DFT results

[r²SCAN] AlGa3InN5 (space group Imm2, orthorhombic), neutral V_In defect, relative to the pure elements, supercell of 50 atoms: E_form = 5.5 eV
[r²SCAN] ZnLaSbO (space group P4/nmm, tetragonal), neutral V_La defect, La-rich regime: E_form = 6.1 eV
[r²SCAN] CaBa2B6O12 (space group R-3, rhombohedral), neutral V_Ca defect, Ca-rich regime: E_form = 11.9 eV
[HSE06] AgPd2Se4 (space group Fd-3m, cubic), neutral V_Se defect, relative to the pure elements, supercell of 56 atoms (remark: doubtful: it includes the strain energy of another functional's geometry): E_form = 0.5 eV
[r²SCAN] Pt5Pd3 (space group P4/mmm), neutral Pd vacancy (site 2 of 2), 32-atom cell, Pt-rich: E_form = 1.0 eV
[r²SCAN] Ga3Ru (space group P42/mnm, tetragonal), neutral V_Ru defect, Ru-rich regime: E_form = 3.5 eV
[r²SCAN] Fe8RuMo3 (space group P3m1, trigonal), neutral V_Mo defect (next to 12 Fe and 4 Mo), relative to the pure elements, supercell of 36 atoms (remark: doubtful): E_form = 3.1 eV
[r²SCAN] AlScN2 (space group Pmc21, orthorhombic), neutral V_N defect, 2a site (0, 0.18, 0.56), N-rich conditions: E_form = 4.6 eV
[PBEsol] Fe8Ta3Mg (space group P3m1, trigonal), neutral Mg_Ta defect (next to 12 Fe, 1 Mg and 3 Ta), relative to the pure elements, supercell of 36 atoms (remark: doubtful: the cells may be in different spin or electronic states, so their differences needn't come from the stated change): E_form = 1.2 eV
[r²SCAN] Zn3Mg5O8 (space group Pm, monoclinic), neutral V_O defect (site 4 of 8), relative to the pure elements, supercell of 32 atoms: E_form = 6.1 eV
[r²SCAN] kesterite-type ZnAg2GeSe4, neutral V_Se defect, Se-rich regime: E_form = 1.9 eV
[SevenNet-l3i5 (machine-learned potential)] SnGeO4 (space group C2/m, monoclinic), neutral V_O defect (next to 1 Ge and 2 Sn), relative to the pure elements, supercell of 36 atoms: E_form = 4.0 eV
[PET-OMAD-S (machine-learned potential)] ScAu4Zn3 (space group P4/mmm), neutral Au vacancy, 32-atom cell, from the pure elements: E_form = 0.9 eV
[HSE06] TiSiC2 (space group P-4m2, tetragonal), neutral Ti_Si defect, relative to the pure elements, supercell of 32 atoms (remark: doubtful: it includes the strain energy of another functional's geometry): E_form = 0.2 eV
[PBEsol] La2PoH4 (space group R-3m), neutral H vacancy (10-fold site), 49-atom cell, from the pure elements: E_form = 1.2 eV
[LDA] KBO2 (space group R-3c), neutral O vacancy (4-fold site), 48-atom cell, from the pure elements (remark: doubtful: it includes the strain energy of another functional's geometry): E_form = 6.1 eV
[PET-OMAD-S (machine-learned potential)] Al3GaN3As (space group P3m1, trigonal), neutral V_N defect (next to 1 Al and 3 Ga), relative to the pure elements, supercell of 32 atoms: E_form = 3.6 eV
[PET-OMat-S (machine-learned potential)] PtNaCsAs2 (space group C2/c, monoclinic), neutral V_Cs defect, relative to the pure elements, supercell of 30 atoms: E_form = 1.2 eV
[r²SCAN] Zn3RhBa3 (space group C2/m, monoclinic), neutral V_Zn defect, Zn-rich regime: E_form = 0.5 eV
[GAM] Nb3MoS7Se (space group R3m), neutral Nb vacancy (site 3 of 3), 36-atom cell, from the pure elements (remark: doubtful: it includes the strain energy of another functional's geometry): E_form = 4.7 eV
[HSE06] MoW2Ta (space group Immm, orthorhombic), neutral V_Ta defect, relative to the pure elements, supercell of 36 atoms (remark: doubtful: it includes the strain energy of another functional's geometry): E_form = 5.5 eV
[WC] Co6Fe5Si (space group Immm, orthorhombic), neutral V_Fe defect (site 2 of 3), relative to the pure elements, supercell of 24 atoms (remark: doubtful: it includes the strain energy of another functional's geometry): E_form = 1.9 eV
[r2SCAN+rVV10] GeAsTe3 (space group P-31m, trigonal), neutral V_Te defect, Te-rich regime: E_form = 0.8 eV
[LDA] Pt2Sn2S7Te (space group Cm, monoclinic), neutral Te_Sn defect (next to 5 S and 1 Te), relative to the pure elements, supercell of 24 atoms (remark: doubtful: it includes the strain energy of another functional's geometry): E_form = 1.6 eV